Simulation summary

Calculations on TiN(001) on MoB(110) (α-MoB structure) with r2SCAN+rVV10 yield a work of separation of 2.28 J/m², a work of adhesion (at most twice the metal's surface energy) of 2.28 J/m², a contact angle of 74 degrees and a spacing of 2.04 Å.
With r²SCAN, we obtain for intermetallic V5MoCr4 (P4/mmm) a bulk modulus of 145 GPa.
Calculations on Rb4MgF6 (rubidium magnesium fluoride) (R-3c) with r²SCAN yield a nearest neighbours (Mg–F) of 2.03 Å and a nearest neighbours (Rb–F) of 2.70 Å.
Calculations on Cs2RbAl3Si3 (cesium rubidium aluminum silicide) (P6_3/mcm) with r²SCAN yield a bulk modulus of 33 GPa.
Calculations on Tb2Te4O11 (C2/c) with r²SCAN yield a mean Bader charge (Tb) of 2.29 e, a mean Bader charge (Te) of 2.36 e and a mean Bader charge (O) of -1.27 e.
With HSE06, we obtain for the Al_i defect in amorphous La2O3 (mean over sites) (remark: this method missed its lab check; a learned potential made the glass; only 1 of 4 sites gave a value) a vertical level above valence band (charge +2 to +3) of 1.70 eV and a vertical level below conduction band (charge +2 to +3) of 2.97 eV.
With r2SCAN+rVV10, we obtain for a Pnma TaVO5(010)/I4_1/amd ZrSiO4(100) stack a work of separation of 1.34 J/m², a shortest distance across of 1.97 Å and an interface dipole of 0.0229 eV.
Calculations on intermetallic ScTaIr6 (P4/mmm) with r²SCAN yield a mean Bader charge (Sc) of 1.64 e, a mean Bader charge (Ta) of 1.80 e and a mean Bader charge (Ir) of -0.57 e.
With r²SCAN, we obtain for tetragonal VPrO4 (I4_1/amd) an electronic permittivity of 3.89, an ionic permittivity of 6.60, a refractive index of 1.97, a birefringence of 0.204, a reflectance below the gap of 0.107 and an electronic polarisability of 10.4 Å³ per formula unit.
With r²SCAN, we obtain for intermetallic Ca2Ir2ZnAl (Ibam) a mean Bader basin volume (Ca) of 14.3 Å³, a mean Bader basin volume (Ir) of 35.5 Å³, a mean Bader basin volume (Zn) of 13.8 Å³ and a mean Bader basin volume (Al) of 6.4 Å³.
With r²SCAN, we obtain for YAu4Zn6 (P-6m2) a reflectance (450 nm) of 68 %, a reflectance (550 nm) of 71 %, a reflectance (633 nm) of 74 % and a reflectance (650 nm) of 74 %.
Calculations on holes in BaSiN2 (Cmce) with r2SCAN + spin-orbit coupling yield a highest power factor over relaxation time (with a coefficient of at least 100 microvolt per K, 300 K) of 12 ×10¹⁰ W/(m K² s).
With r²SCAN, we obtain for the (011) surface of MgH2 (Pbca) a surface energy of 0.58 J/m2.
With r2SCAN+rVV10, we obtain for Cu3Au(111) in contact with HfO2(101) (tetragonal zirconia type) a spacing of 2.13 Å.
Calculations on TcRb2Cl2I4 (C2/m) with MACE-MPA-0 (machine-learned potential) (remark: without LO-TO splitting) yield a highest zone-center phonon of 269 cm-1.
With r2SCAN+rVV10, we obtain for In2TaBr6 (indium tantalum bromide) (P-1) an electron mass (along b) of 1.0 m_e, an electron mass (at 13° from the normal to the ab plane) of 7.0 m_e and an electron mass (at 13° from a) of 17 m_e.